ferrous molybdate (space group P2/c, monoclinic), start: r²SCAN+U by G0W0@r²SCAN+U with spin-orbit coupling => energy separation between spin-up and spin-down CBMs from one-shot GW on r2SCAN+U with spin-orbit interaction 0.00 eV